DFT results

Q: What does DFT-r2SCAN give for the (10-14) surface of Co2AuGe4 [R-3m] (ending in Ge over CoGe and, on the other side, ending in Au over Ge)?
A: The averaged surface energy E_surf is 1.12 J m-2 and the average isotropic surface stress (positive = tensile) is 0.2 N/m.

Q: What does strained cells' levels (r2SCAN, without spin-orbit coupling) give for Tl2SiTe2Se [P21/c] (temperature: 600, bands: hse06, carriers: electrons, doping: 19)?
A: The deformation potential Ξ of the conduction band is 1.1 eV.

Task: estimate the r2SCAN+rVV10 result for Cu2O(111) with a Ba2CaWO6(101) overlayer.
Answer: work of separation 1.36 J m-2, d_min (film–substrate) 1.84 Å and interfacial dipole shift -2.40 eV

Task: estimate the DFT-r2SCAN result for Sc4Ag3Al [P4/mmm].
Answer: lightness in the CIE L*a*b* color space 74, CIELAB a* (+ red, − green) 4, CIELAB b* 3 and metric chroma C*_ab 5